Calculated properties

tetragonal Ni4Ir (#87) by r2SCAN -> site moments (Ni) 0.82 μB, site moments (Ir) 0.78 μB
cubic MnFePtGa (#216), cell parameters taken from MnFeNiGa by r2SCAN -> density of states within about 0.2 eV of the Fermi level 0.568 states/eV per atom, mean Fermi velocity 2.267 10⁵ m/s, spin polarisation near the Fermi level 56.21 %, largest spin moment on one atom 3.122 μB
tetragonal MnGaAl (#131), neutral missing manganese atom, 24-atom supercell by r2SCAN -> mean outward shift of the defect site's first shell of neighbours -0.040 Å, largest shift of a host atom 0.078 Å
YBO3 (R-3c), (10-14) surface by r2SCAN -> surface energy 0.9 J/m²